Computed values

[CAM-B3LYP] CaS3 [P-421m]: cell volume V = 170.6 Å³, number of atoms in the cell = 8
[r2SCAN meta-GGA] CaLu2N4U [I4/mmm]: cell volume V (Z = 2) = 221.9 Å³
[r2SCAN meta-GGA] In2Si [I4/mcm]: cell volume V (12 atoms) = 274.3 Å³
[r2SCAN meta-GGA] La4O9Y2 [C2/m]: cell volume V (Z = 2) = 477.9 Å³, volume per atom = 15.93 Å³
[r2SCAN meta-GGA] Si3As4O12 [P1]: cell volume V (19 atoms) = 283.5 Å³
[HISS] GaMnSn [I4mm]: cell volume V = 122.4 Å³, number of atoms in the cell = 6
[DFT (PBEsol)] Al2C2Ta [C2/c]: cell volume V (20 atoms) = 232.7 Å³, volume per atom = 11.64 Å³
[HSE06 hybrid DFT] Fe3GeO12Sm4 [P-1]: cell volume V = 231.8 Å³, number of atoms in the cell = 20, volume per atom = 11.59 Å³
[EAM (force field)] Ag6AlCo [P4/mmm]: cell volume V = 129.8 Å³, number of formula units Z = 1, volume per atom = 16.23 Å³
[SevenNet-l3i5 (machine-learned potential)] HfN8Pb2Si3 [Pm]: cell volume V = 194.4 Å³, number of atoms in the cell = 14, volume per atom = 13.88 Å³
[r2SCAN meta-GGA] Ga3La4 [I-43d]: cell volume V (Z = 4) = 827.7 Å³
[Stillinger-Weber (force field)] Hg6S3SeTe2 [P3m1]: cell volume V = 337.7 Å³, number of atoms in the cell = 12
[PBE+D3(BJ)] Bi2Te3 [R-3m]: cell volume V (hexagonal axes, 15 atoms) = 504.7 Å³, volume per atom = 33.64 Å³
[DFT-LDA] Cu3PtY4 [Pmm2]: cell volume V (Z = 1) = 162.4 Å³
[r2SCAN meta-GGA] Al3Zn [C2/m]: cell volume V (8 atoms) = 125.2 Å³
[HSE06 hybrid DFT] AlAs4Ga2In [P-42m]: cell volume V = 193.9 Å³, number of atoms in the cell = 8, volume per atom = 24.24 Å³